{"formula": "NiN2Se2", "sg": "C2/m", "xc": "r2SCAN+rVV10", "remark": "may be too low, without LO-TO splitting", "maximum phonon wavenumber [1/cm]": 2397}
{"formula": "Nb3Au2", "sg": "I4/mmm", "xc": "r2SCAN", "maximum phonon wavenumber [1/cm]": 248, "first moment of the normalized phonon density of states [1/cm]": 143, "Debye temperature from the first moment of the phonon density of states [K]": 273, "maximum phonon gap width Δω_max [1/cm]": 0, "vibrational zero-point energy [meV/atom]": 26.5, "specific heat cv at 298 K [J g⁻¹ K⁻¹]": 0.177}